Computed values

At the SevenNet-l3i5 (machine-learned potential) level, TaCoCu2 (Pmmn) shows a bulk modulus of 168 GPa.
According to r²SCAN, a (211)-oriented CrN surface (Immm) (N termination above Cr, from the bulk band edges) has a surface electron affinity of 4.58 eV.
At the r²SCAN level, BaSiBi2 (P21) shows a formation energy of -0.51 eV/atom.
According to r²SCAN, the (011) surface of NiPdSi2 (P21/m) (ending in 2 Si over NiPd) has an outer atoms move out from slab middle (Si) of -0.18 Å.